Calculated properties

With r2SCAN, we obtain for GdLuCu2O2S2 (#99) an average spin moment per Gd atom including induced moments of 7 μ_B.

With r2SCAN+rVV10, we obtain for Pd2AuF6 (#12) an average spin moment per Au atom including induced moments of 1 μ_B.

Calculations on MnScWO6 (#102) with r2SCAN+U yield an average spin moment per Mn atom including induced moments of 4 μ_B.

With r2SCAN+U, we obtain for ordered Rb0.5Na3.5CoO3 (#12) an average spin moment per Co atom including induced moments of 3 μ_B.

Calculations on Ca2CuFeO3S (#129) with r2SCAN yield an average spin moment per Fe atom including induced moments of 4.7 μ_B.

Calculations on NiAu2InO6 (#15) with r2SCAN+U yield an average spin moment per Ni atom including induced moments of 1 μ_B.

Calculations on K2CuP2O7 (#113) with r2SCAN+U yield an average spin moment per Cu atom including induced moments of 1 μ_B.

With r2SCAN+U, we obtain for Sr3ZnCoO6 (C2/c) an average spin moment per Co atom including induced moments of 1 μ_B.